Simulation summary

Ga3Y (Pm-3m) by PET-OMAD-S (machine-learned potential) → formation energy -0.58 eV/atom
La5LiTe8 (I-4) by r2SCAN+rVV10 → formation energy -1.80 eV/atom
In4AgCuAu2Te8 (Amm2) by PET-OMat-S+D3(BJ) (machine-learned potential) → formation energy -0.17 eV/atom
CoNa2GeO4 (Pc) by r2SCAN+U → formation energy -1.84 eV/atom
LuWN3 (Ama2) by DFT-LDA (remark: doubtful: it includes the strain energy of another functional's geometry) → formation energy -1.26 eV/atom
Mg2VSe4F (Pm) by r2SCAN+rVV10 → formation energy -1.50 eV/atom
Ca4PuTe5 (I4/mmm) by r2SCAN+rVV10 → formation energy -1.82 eV/atom
V4Ta2O9 (P-3c1) by r²SCAN → formation energy -2.70 eV/atom
Cu3ZnW4O16 (P1) by r2SCAN+U → formation energy -1.83 eV/atom
GaIr4FeMn6 (I-4m2) by r²SCAN → formation energy -0.38 eV/atom
BiSeCl (Pnma) by HSE06+D3 → formation energy -0.76 eV/atom
In3AlS8 (Cm) by r2SCAN+D3(BJ) → formation energy -0.73 eV/atom
Al2Mg3Si3O12 (Ia-3d) by SCAN → formation energy -3.15 eV/atom [experiment: formation enthalpy -6286.5 kJ/mol (pyrope, 298 K)]
B3 BeS by HSE06+D3 → formation energy -1.22 eV/atom [experiment: formation enthalpy -56.1 kcal/mol (298 K)]
Li2PrCoH8 (P-3m1) by r²SCAN → formation energy -0.46 eV/atom
Na2PbNpO6 (P21/c) by r²SCAN → formation energy -2.14 eV/atom